optB88-vdW run on L10 MnNi finished: density of states within about 0.4 eV of the Fermi level = 1.003 states/eV per atom, largest spin moment on one atom = 3.117 μB
hybrid DFT (HSE06) run on SnSi2 (tin silicide) [Pmna], +3% uniaxial strain along [010], other dimensions held finished: density of states within about 0.4 eV of the Fermi level = 0.093 states/eV per atom
DFT (PBEsol) run on Ca2Pd3Al4Ge (calcium palladium aluminum germanide) [P-4m2], Sr replacing Ca, 1 in 8 finished: density of states within about 0.4 eV of the Fermi level = 0.454 states/eV per atom
DFT (PBEsol) run on Hf-Ti-Ru compound Hf2TiRu [P4/mmm] finished: density of states within about 0.4 eV of the Fermi level = 1.151 states/eV per atom
DFT (r2SCAN) run on manganese aluminum [Pm-3m], Be replacing Mn, 6.25% Be finished: density of states within about 0.4 eV of the Fermi level = 0.499 states/eV per atom, spin polarisation near the Fermi level = -40.24 %, net spin moment of the cell = 47.77 μB, largest spin moment on one atom = 3.303 μB
DFT (PBEsol) run on HfCoNiGa [F-43m], Hg substituting for Ga, 1 in 8 finished: density of states within about 0.4 eV of the Fermi level = 0.787 states/eV per atom, spin polarisation near the Fermi level = -2.98 %, net spin moment of the cell = 1.822 μB, largest spin moment on one atom = 0.191 μB
TPSS run on CrNiP (chromium nickel phosphide) [P-62m] finished: density of states within about 0.4 eV of the Fermi level = 0.615 states/eV per atom, spin polarisation near the Fermi level = 30.89 %, largest spin moment on one atom = 2.693 μB
hybrid DFT (HSE06) run on Y-Al compound YAl6 [P4/nbm], La replacing Y, 1 in 4 finished: density of states within about 0.4 eV of the Fermi level = 0.212 states/eV per atom
DFT (r2SCAN) run on Nb2Mo2CN3 [P2/m], O replacing N (site 2 of 3), 1 in 12 finished: density of states within about 0.4 eV of the Fermi level = 0.306 states/eV per atom
DFT (r2SCAN) run on CaPt3B (calcium platinum boride) [P-31m], neutral vacant Ca site (14-fold site), 30-atom cell finished: density of states within about 0.4 eV of the Fermi level = 0.261 states/eV per atom
BEEF-vdW run on TiTa3V2N6 (titanium tantalum vanadium nitride) [R32], on the lattice of TiTa3Nb2N6 finished: density of states within about 0.4 eV of the Fermi level = 0.407 states/eV per atom
HSE12s run on Ti2Co5NiAl4 [I4/mmm] finished: density of states within about 0.4 eV of the Fermi level = 0.348 states/eV per atom
hybrid DFT (HSE06) run on BaGa4Al3 [P4/mmm] finished: density of states within about 0.4 eV of the Fermi level = 0.251 states/eV per atom, shear modulus (Hill average) = 37.47 GPa, Young's modulus (Hill average) = 91.96 GPa, elastic constant C11 = 92.68 GPa, elastic constant C12 = 42.14 GPa, elastic constant C13 = 26.98 GPa
hybrid DFT (HSE06) run on Nb3Si2 (niobium silicide) [P4/mbm], Ir replacing Nb (6-fold site), 8.33% Ir (remark: doubtful: the average over energy may be far from the value at the Fermi level itself, and can even change the other way) finished: density of states within about 0.4 eV of the Fermi level = 0.425 states/eV per atom
hybrid DFT (HSE06) run on Ta-Nb compound Ta7Nb9 [Pm-3m], neutral vacant Ta site (site 3 of 3), 32-atom cell finished: density of states within about 0.4 eV of the Fermi level = 0.968 states/eV per atom
v2-sregTM run on beta-cobalt aluminide, B replacing Al, 3.12% B (remark: doubtful: the k-mesh, or the interpolation on it, may be too coarse) finished: density of states within about 0.4 eV of the Fermi level = 0.454 states/eV per atom
HSEsol+SOC run on Sr-Cd-Zn-Ag compound SrCd6ZnAg3 [Amm2], at 4 GPa finished: density of states within about 0.4 eV of the Fermi level = 0.344 states/eV per atom
DFT (PBEsol) run on GaVSe4 (gallium vanadium selenide) [P-1] finished: density of states within about 0.4 eV of the Fermi level = 0.485 states/eV per atom, largest spin moment on one atom = 0.040 μB, energy relative to the Pnc2 order = -16.82 meV/atom, spin polarisation near the Fermi level = 2.41 %
DFT (PBEsol) run on Y5Si3 [P63/mcm] finished: density of states within about 0.4 eV of the Fermi level = 0.680 states/eV per atom
SOGGA run on Ni-Pt-Pd-Tl compound Ni3PtPd8Tl4 [I4/mmm] finished: density of states within about 0.4 eV of the Fermi level = 1.012 states/eV per atom, spin polarisation near the Fermi level = -28.36 %, largest spin moment on one atom = 0.495 μB, energy of mixing from PtPd2Tl and NiPd2Tl in the P4/mmm structure = 3.659 meV/atom
DFT-LDA run on Sc-Ti-Ni-Pd compound Sc2Ti2Ni7Pd5 [I-42m], +3% biaxial strain in the (001) plane finished: density of states within about 0.4 eV of the Fermi level = 0.807 states/eV per atom
r²SCAN+D3(BJ) run on HfSbTe4 [P2/m] finished: density of states within about 0.4 eV of the Fermi level = 0.422 states/eV per atom, energy relative to the C2/m order with 67% unlike pairs = 2.421 meV/atom
MS-B86bl run on Hf3W3C4Si2 [P3m1] finished: density of states within about 0.4 eV of the Fermi level = 0.412 states/eV per atom
DFT (PBEsol) run on Ga7N3Sb4 [R3] finished: density of states within about 0.4 eV of the Fermi level = 0.187 states/eV per atom